Simulation summary

CaO3Sb (No. 148) by SevenNet-l3i5 (machine-learned potential) => cell volume V (hexagonal axes) 422.1 Å³, number of formula units Z 6